Simulation summary

At the DFT (r2SCAN) level, orthorhombic ZrCrSi2 [Pbam, No. 55] shows a net magnetization of 0.0 Bohr magnetons per atom. At the r2SCAN+rVV10 shifted to the HSE06 gap level, monoclinic Rb2Pb3Cl8 [C2/m, No. 12] shows a long-wavelength index of refraction of 1.79, a clamped-ion dielectric permittivity ε(∞) of 3.21, an index of refraction at 589 nm of 1.84, a static electronic birefringence of 0.023, an optical birefringence at 589 nm of 0.027 and a constringence of 24. At the DFT-PBEsol level, rhombohedral Sc3S2 [R-3m, No. 166] shows a B_0 of 89 GPa. According to DFT (r2SCAN), wurtsalt ZnZrN2 has a computed band-gap energy of 2.5 eV. At the DFT (r2SCAN) level, cubic TiMnFeGa [F-43m, No. 216] shows a d ln μ/d ln V of the magnetic moment μ of 1.21 and a bulk modulus of 112 GPa. At the r2SCAN+U+rVV10 level, TlTi2Cl8 [P-1] shows a formation energy per atom of -1.6 eV atom⁻¹. At the r2SCAN+SOC level, monoclinic CdH2Se2O8 [P21/c, No. 14] shows a spin-orbit-induced spin splitting in the valence band of 0.00 meV, a spin-splitting parameter α of the valence band of 0.00 eV Å, a spin-splitting energy ΔE (CB) of 0.00 meV and a CB spin-splitting coefficient α of 0.00 eV Å. At the r2SCAN+rVV10 level, (SnO2)0.76(ZnO)0.13(GeO2)0.11 glass (remark: a learned potential made the glass) shows a ρ of 6.31 g/cm3. According to DFT (r2SCAN), rhombohedral Ca2Zn3S5 [R3m, No. 160] has a cell volume per atom of 24 Å³ per atom. According to DFT (r2SCAN), tetragonal Ca2Pd3ZnSn4 [P-4m2, No. 115] has a formation energy per atom of -0.6 eV atom⁻¹. At the DFT (r2SCAN) level, rhombohedral Cs2Th(BO3)2 [R-3m, No. 166] shows an electric field gradient V_zz at O of -5.95 ×10²¹ V/m², an O quadrupolar asymmetry parameter η_Q of 0.75, a magnitude of e²qQ/h at the O site of 3.68 MHz and a highest NQR transition frequency for O of 1.02 MHz. At the AM05 level, monoclinic dicobalt boride [C2/m, No. 12] shows a computed band-gap energy of 0.0 eV. In the lab, Co2B (I4/mcm) shows a band gap of 0 eV (a metal, no gap).